DFT results

Crystal & Space group & Theory & Remark & Result \\
\hline
Pd$_{12}$Cu$_{3}$In & P4/mmm & r2SCAN & - & unit cell volume (16 atoms) 233.4 Å³; volume per atom 14.59 Å³ \\
CsRb$_{2}$TaS$_{2}$Se$_{2}$ & Fmm2 & MACE-MPA-0 (machine-learned potential) & - & unit cell volume 1180 Å³; number of formula units Z 4 \\
SrSiN$_{2}$ & Cmce & r2SCAN & - & conventional cell volume (Z = 8) 439.4 Å³ \\
CaLa$_{2}$Zn & P4/mmm & r2SCAN & - & unit cell volume (Z = 1) 135.9 Å³ \\
Ca$_{3}$NiN$_{2}$O & P4/mmm & r2SCAN & not the ground state & unit-cell volume (7 atoms) 104.6 Å³ \\
Y$_{2}$Rh$_{3}$Ga & R-3m & r2SCAN & - & volume of the conventional unit cell (hexagonal axes) 319.1 Å³; number of formula units Z 3 \\
Mn$_{2}$FeCo$_{5}$Sn$_{2}$ & I4/mmm & r2SCAN & - & unit-cell volume (20 atoms) 288.4 Å³ \\
CuAlTe$_{2}$ & R3m & PBEsol & - & conventional cell volume (hexagonal axes, Z = 3) 323.1 Å³ \\
MgPb$_{2}$S$_{3}$ & Immm & PBEsol & - & cell volume V (Z = 2) 276.5 Å³; volume per atom 23.05 Å³ \\
Y$_{2}$CuAu & Fm-3m & LDA & - & unit cell volume 330.4 Å³; number of atoms in the cell 16 \\
MgMn3CoNi3 & P4/nmm & r2SCAN & - & volume of the unit cell 198.2 Å³; number of formula units Z 2 \\
Li$_{2}$YAgP$_{2}$ & P3m1 & r²SCAN+rVV10 & - & volume of the unit cell (Z = 1) 100.0 Å³ \\
WRe$_{6}$C$_{3}$N & P6$_{3}$mc & r2SCAN & - & unit-cell volume (Z = 2) 248.4 Å³ \\
Al$_{3}$Zr & P4/mmm & r2SCAN & - & volume of the conventional unit cell 71.05 Å³; number of atoms in the cell 4 \\
CrB-type ScSi & - & r2SCAN & - & unit cell volume (8 atoms) 144.6 Å³ \\
Pt2Ag3 & R-3m & PET-MAD-S 1.6 (machine-learned potential) & - & unit cell volume (hexagonal axes) 245.2 Å³; number of formula units Z 3; volume per atom 16.35 Å³ \\
ZrTiPd & P4/nmm & rev-vdW-DF2 & - & unit cell volume 106.8 Å³; number of formula units Z 2 \\
Co$_{2}$NiGe$_{2}$Si & P3m1 & PBEsol & - & cell volume 69.46 Å³; number of formula units Z 1 \\
spinel CoCr2O4 & Fd-3m & r²SCAN+U & - & cell volume V (Z = 8) 582.4 Å³ \\
Ca$_{2}$Rh$_{3}$Zn & R-3m & SG4 & - & unit-cell volume (hexagonal axes, 18 atoms) 312.7 Å³ \\
HgGaS2 & P-6m2 & r²SCAN+D3(BJ)-ATM+SOC & - & volume of the unit cell (Z = 2) 200.5 Å³ \\
Ru$_{6}$GeAs & R-3m & PBEsol & - & cell volume V (hexagonal axes, Z = 3) 331.6 Å³ \\
W$_{6}$MoRh & Cmmm & PBEsol & - & volume of the conventional unit cell (Z = 2) 246.5 Å³ \\
Bi$_{2}$O$_{3}$ & P31c & PBEsol & - & cell volume 307.8 Å³; number of atoms in the cell 20 \\